When Y2Cu2Se (R-3m) is calculated with r²SCAN, the reflectivity (450 nm) is 25 %, the reflectivity (550 nm) is 30 %, the reflectivity (633 nm) is 59 % and the reflectivity (650 nm) is 61 %. We ran r²SCAN on the largely disordered HfV/a-HfO2 interface, with 4.5 interfacial O atoms per nm² (remark: a learned potential made the glass; this method failed its lab check) and found that its WF_eff is 3.630 eV. We ran HSE06 on a La3Gd5O12(101) slab (I212121) (O termination above GdO, La2O2, GdO, O and GdO, from the bulk band edges) and found that its surface EA is 0.07 eV. When Ni5Sn7 (I4mm) is calculated with PBEsol, the N(E) within ~0.4 eV of E_F is 0.452 states/eV per atom. We ran r²SCAN on Mg2Ge2As3P (C2) and found that its V/N is 24.0 Å³/atom. We ran r2SCAN+rVV10 on Ca2SbS (R-3m) and found that its width of the photon-energy range with hyperbolic dispersion is 0.74 eV and its ⟨ε_2^inter⟩ (800–2500 nm) is 5.1. When NaCu2SnF8 (Cmmm) is calculated with r²SCAN, the magnetization is 0.073 T and the electron spin polarisation at ε_F is -100 %. We ran r2SCAN with HSE06 band edges on magnesium substituting for gallium (MgGa) in Sr5Ga6O14 (P21/c) (4e (0.27, 0.09, 0.75)) and found that its luminescence band width at 300 K for capture of an electron by the defect with charge 0 is 0.72 eV. When Pd vacancy in PdP2O6 (C2/c) is calculated with r2SCAN with HSE06 band edges (remark: The perfect crystal gains by a distortion that a defect or a carrier set off in another calculation, so it is probably unstable at 0 K, and these numbers are for the undistorted form), the ZPL (e⁻ capture at q = -1) is 2.00 eV, the relaxation energy E_rel (electron capture, initial charge -1) is 1.06 eV, the ⟨ħω⟩ (e⁻ capture, initial q = -1) is 106 meV, the classical electron capture barrier for charge state -1 is 0.21 eV, the PL peak position for radiative electron capture by the -1 charge state is 0.94 eV and the luminescence band width at 300 K for capture of an electron by the defect with charge -1 is 0.80 eV. When Sr2Pt4Bi3Sb (P-4m2) is calculated with r2SCAN+rVV10, the 5s orbital population per Sb atom (occupied states) is 1.7, the barycentre of the filled part of the Sb 5s band referenced to the Fermi energy is -9.72 eV, the 5p orbital population per Sb atom (occupied states) is 3.6 and the barycentre of the filled part of the Sb 5p band referenced to the Fermi energy is -3.72 eV. When Nb6CrGa2 (P-62m) is calculated with r²SCAN, the V_zz at the Cr nucleus is 4.65 ×10²¹ V/m², the electric field gradient asymmetry η at the chromium nucleus is 0.00, the absolute value of eQV_zz/h at the chromium nucleus is 16.9 MHz, the highest Cr NQR frequency is 8.44 MHz, the V_zz at the Ga nucleus is 6.70 ×10²¹ V/m² and the electric field gradient asymmetry η at the gallium nucleus is 0.00. When VPd3Pt (Cmcm) is calculated with r²SCAN, the V_zz at the V nucleus is 0.82 ×10²¹ V/m², the electric field gradient asymmetry η at the vanadium nucleus is 0.70, the absolute value of eQV_zz/h at the vanadium nucleus is 1.03 MHz and the highest V NQR frequency is 0.210 MHz.